DFT results

r²SCAN gives Y2PSe (space group I41/amd) a mean atomic volume of 23.4 Å3/atom.
HSE06 gives a C interstitial adjacent to a substitutional As atom in cubic diamond (carbon) (remark: another spin is within 0.1 eV) a total spin moment for q = +1 of 0 μ_B.
Boltzmann equation in the hybrid HSE06, with Na's mass set to 69 gives Na2MgGeO4 (space group Pc, #7) (temperature: 300, mass of: Na, mass: 69.0) a wave-like tunneling fraction of κ_L at 300 K from the HSE06 Boltzmann transport equation with one element's atomic mass altered of 7.00 %, a HSE06-BTE ratio of four-phonon to total scattering for heat-conducting modes at T = 300 K, with the mass of one atomic species altered of 7.0 %, a median mean free path for heat conduction at 300 K from the phonon Boltzmann equation with HSE06 and a modified mass for one element of 76.6 nm, a κ_L along a at 300 K (HSE06 BTE, one element's mass changed) of 4.97 W/(m·K), a κ_L along b at 300 K (BTE, HSE06, one element's mass modified) of 4.59 W/(m·K) and a c-axis κ_L at 300 K (HSE06, phonon BTE, one element's mass modified) of 5.36 W/(m·K).
r²SCAN gives YFeCoSi2 (space group I-4m2, #119) a logarithmic volume derivative of the magnetic moment of 17.4 and an inverse volume compressibility of 118 GPa.
HSE06 gives Sm incorporated on the Cd sublattice in Cu2CdSiSe2S2 (space group C2, #5) (remark: 4f levels left out) a (+1/0) CTL above the VBM of 1.84 eV and a (+1/0) CTL below the CBM of 0.02 eV.
r²SCAN gives hcp Co (space group P63/mmc) a net magnetic moment μ of 1.75 μB/atom. As measured, it has a saturation moment per atom of 1.71 μB (298 K).
r²SCAN predicts that Ba2CoAuN (space group P4/mmm, #123) has an average DOS within approximately ±0.2 eV of the Fermi level of 0.446 states/eV per atom.
r2SCAN+rVV10 predicts that the full-Heusler Co2FeGa (100)/monoclinic Al2O3 (100) interface (remark: this method failed a lab check: work of separation) has an interfacial work of separation of 1.55 J/m^2.